First-principles data

compound & symmetry & case & functional & result \\
\hline
HfAlB4 & Pmmm & - & DFT (PBEsol) & orientation-averaged linear thermal expansion coefficient α_L(300 K) 7.420 ×10⁻⁶ K⁻¹; Gruneisen gamma at 300 K 1.740; Cp (300 K) 98.04 J/(mol K); absolute entropy at 298.15 K 81.96 J/(mol K) \\
elpasolite InAgCs2Cl6 & - & - & PBEsol, harmonic & upper bound over lower bound of the lowest phononic bandgap from DFT-PBEsol (taken as 1 without a gap) 1.09; PBEsol zero-point energy 20.0 meV per atom; phonon entropy at 298 K calculated with the PBEsol functional 467 J/(mol K); vibrational heat capacity at 298 K from PBEsol harmonic phonon calculations 242 J/(mol K); DFT-PBEsol octahedral libration (tilt) frequency (imaginary values given as negative) 36 cm⁻¹ \\
CdAgTlSe2 & I-4m2, #119 & - & PBEsol, harmonic, at constant volume & vibrational heat capacity at 298 K from PBEsol harmonic phonon calculations 122.5 J/(mol K) \\
Na6BiH2Br & Fm-3m & temperature: 300 & self-consistent phonons (a learned potential corrected by r2SCAN+rVV10, on DFT's structure as the potential relaxed it when warm) & S_vib (300 K, SCPH, r2SCAN-corrected MLIP) 342 J/(mol K); SCPH stabilisation temperature with a machine-learned force field corrected to the r2SCAN level 0.0 K; anharmonicity measure σ^A at 300 K without zero-point motion (SCPH, r2SCAN-corrected potential) 0.35 \\